Computed values

[DFT-r2SCAN] Li2CN2 in I4/mmm: high-frequency dielectric constant ε∞ = 2.63, lowest optical phonon frequency = 290 cm⁻¹, maximum phonon frequency ω_max at Γ (with NAC) = 2215 cm⁻¹, inverse effective dielectric constant (1/ε∞ − 1/ε_0) = 0.181
[DFT-HSE06] monoclinic Ta3Bi7O18 in C2/m: high-frequency dielectric constant ε∞ = 5.37, refractive index = 2.32, birefringence Δn = 0.106, below-gap reflectance = 0.158, αel = 57.8 Å³ per formula unit
[r2SCAN and r2SCAN+rVV10] orthorhombic BaP4Te2 in Pnma: high-frequency dielectric constant ε∞ = 9.86, ionic part of the relative permittivity = 4.86, refractive index = 3.14, birefringence Δn = 0.540, below-gap reflectance = 0.267, αel = 34.1 Å³ per formula unit